Simulation summary

crystal & space group & case & theory & remark & result \\
\hline
CuP4N7 & Pmn21 & holes & HSE06+SOC & - & thermoelectric power at 300 K and a carrier density of 1e+18 cm⁻³ 715 μV/K; thermoelectric power at 300 K and a carrier density of 1e+19 cm⁻³ 517 μV/K; thermoelectric power at 300 K and a carrier density of 1e+20 cm⁻³ 319 μV/K; thermoelectric power at 300 K and a carrier density of 1e+21 cm⁻³ 126 μV/K \\
rhombohedral CsCuCl2 & #166 & - & r2SCAN+rVV10 & - & density of states effective mass for electrons 0.69 m₀; electron effective density of states (Nc) at 300 K 1.4e+19 per cm³; energy offset of the second conduction band from the first 2.76 eV; hole effective mass 13 m₀; effective hole mass for density of states calculations 21 m₀; valence-band effective DOS at 300 K 2.4e+21 per cm³ \\
orthorhombic NbMo3 & #71 & - & PET-OMat-S (machine-learned potential) & - & isotropic shear modulus μ (Hill approximation) 91.76 GPa; polycrystalline Young's modulus (Hill) 243.1 GPa; Voigt-Reuss-Hill Poisson ratio ν_VRH 0.324; polycrystalline P-wave velocity 6.044 km/s; isotropic aggregate VS 3.081 km/s; Debye temperature ΘD from the average sound velocity 404.9 K \\
MnFe3P4 & Pm & - & r²SCAN & - & volume 11.5 Å³/atom \\
monoclinic NaLa2CoO6 & #14 & - & r2SCAN+U & - & calculated energy gap 1.05 eV \\
Na3Ca3ReO8 & R-3m & - & r²SCAN & - & formation enthalpy -2.42 eV per atom \\
rhombohedral CdBi2PbO6 & #146 & - & SevenNet-l3i5 (machine-learned potential) & - & minimum optical phonon frequency ω_min at the Γ point (imaginary modes negative) 75.93 cm-1 \\
trigonal AgPd2O3 & #164 & - & r2SCAN shifted to the HSE06 gap & - & ordinary index no at 589 nm (E ⊥ c) 4.97; nc(589 nm) 3.67 \\
tetragonal RuPt8(110) surface & #139 & 5.9 Å thick film & HISS & doubtful: it includes the strain energy of another functional's geometry & surface energy γ 1.95 J m-2 \\
aleksite (PbBi2Te2S2) & - & - & HSE & - & calculated lowest direct bandgap 0.82 eV; calculated band gap including spin-orbit coupling 0.00 eV \\
VMoSe4 & P-6m2 & - & r2SCAN+rVV10 & - & E above hull 3 meV per atom; cohesive energy (E_coh) 4.43 eV per atom; density ρ 6.22 g cm⁻³ \\
monoclinic Na7GdBe8GaO4(AsO4)7 & #5 & - & r²SCAN & the magnetic order is undecided & net magnetization 0.12 μ_B/atom \\